Computed values

formula & symmetry & system & method & result \\
\hline
Sc$_{2}$InS & P6$_{3}$/mmc & - & r²SCAN with the coupling to phonons & Sommerfeld coefficient γ (r2SCAN, SOC-corrected where applicable) 6.59 mJ/(mol K²) \\
Y$_{3}$CO & C2/m & spin-orbit: if heavy & r²SCAN with the coupling to phonons & Sommerfeld coefficient γ (r2SCAN, SOC-corrected where applicable) 6.01 mJ/(mol K²) \\
MgAg2In & Fm-3m & - & r²SCAN with the coupling to phonons & Sommerfeld coefficient γ (r2SCAN, SOC-corrected where applicable) 2.50 mJ/(mol K²) \\
D03 Ta3W & Fm-3m & - & Eliashberg theory (on r²SCAN's linear response, with PBEsol's spin-orbit correction) & Sommerfeld coefficient γ (r2SCAN, SOC-corrected where applicable) 15.63 mJ/(mol K²); T$_{c}$ (anisotropic Eliashberg, r2SCAN, any SOC correction included) 3.1 K; λ$_{ep}$ 0.64; isotropic Eliashberg T$_{c}$ 3.0 K; r2SCAN pairing gap variation over the Fermi surface, with spin-orbit correction if any 28 %; clean-limit London penetration depth (r2SCAN, with any spin-orbit correction) 31 nm \\
HfTaN & P4/nmm & - & Eliashberg theory (on r²SCAN's linear response, with PBEsol's spin-orbit correction) & Sommerfeld coefficient γ (r2SCAN, SOC-corrected where applicable) 5.12 mJ/(mol K²); T$_{c}$ (anisotropic Eliashberg, r2SCAN, any SOC correction included) 5.5 K; λ$_{ep}$ 0.65; isotropic Eliashberg T$_{c}$ (r2SCAN, SOC-corrected where applicable) 4.1 K; r2SCAN pairing gap variation over the Fermi surface, with spin-orbit correction if any 96 %; clean-limit London penetration depth (r2SCAN, with any spin-orbit correction) 53 nm \\
NaMg$_{4}$Sn$_{2}$ & P4$_{2}$/mnm & - & Eliashberg theory (on r²SCAN's linear response, with PBEsol's spin-orbit correction) & Sommerfeld coefficient γ (r2SCAN, SOC-corrected where applicable) 5.55 mJ/(mol K²); T$_{c}$ (anisotropic Eliashberg, r2SCAN, any SOC correction included) 0.3 K; λ$_{ep}$ 0.42; isotropic Eliashberg T$_{c}$ 0.2 K; clean-limit London penetration depth (r2SCAN, with any spin-orbit correction) 70 nm; coherence length ξ of the defect-free superconductor 3294 nm \\
ScMo$_{2}$C$_{3}$ & P6$_{3}$/mmc & spin-orbit: if heavy & r²SCAN with the coupling to phonons & Sommerfeld coefficient γ (r2SCAN, SOC-corrected where applicable) 9.40 mJ/(mol K²) \\
C14 ScRu$_{2}$ & - & - & r²SCAN with the coupling to phonons & Sommerfeld coefficient γ (r2SCAN, SOC-corrected where applicable) 13.74 mJ/(mol K²) \\
RhSi$_{2}$ & Fm$\bar{3}$m & - & r²SCAN with the coupling to phonons & Sommerfeld coefficient γ (r2SCAN, SOC-corrected where applicable) 4.54 mJ/(mol K²) \\
ZrSi2 & Cmcm & - & r²SCAN with the coupling to phonons & Sommerfeld coefficient γ (r2SCAN, SOC-corrected where applicable) 1.79 mJ/(mol K²) \\
RhGa$_{5}$ & I4/mcm & spin-orbit: if heavy & r²SCAN with the coupling to phonons & Sommerfeld coefficient γ (r2SCAN, SOC-corrected where applicable) 10.49 mJ/(mol K²) \\
Zr$_{2}$As$_{3}$Se & P4mm & - & r²SCAN with the coupling to phonons & Sommerfeld coefficient γ (r2SCAN, SOC-corrected where applicable) 3.62 mJ/(mol K²) \\
ZrNbCu & P4/nmm & spin-orbit: if heavy & r²SCAN with the coupling to phonons & Sommerfeld coefficient γ (r2SCAN, SOC-corrected where applicable) 10.03 mJ/(mol K²) \\
SmRuGe & P4/nmm & - & r²SCAN with the coupling to phonons & Sommerfeld coefficient γ (r2SCAN, SOC-corrected where applicable) 7.04 mJ/(mol K²) \\
tetragonal Mo5Si3 & I4/mcm & spin-orbit: if heavy & r²SCAN with the coupling to phonons & Sommerfeld coefficient γ (r2SCAN, SOC-corrected where applicable) 13.48 mJ/(mol K²) \\